Simulation summary

1. RbCl (100) on PbTe (100): r²SCAN+rVV10 work of interfacial separation 0.352 J m⁻², shortest interatomic distance across the interface 3.43 Å, interface dipole potential step ΔV -0.913 eV
2. triclinic Al₂FeCa₂Si₄BO₁₆ (#2): r²SCAN+U formation energy -3.06 eV/atom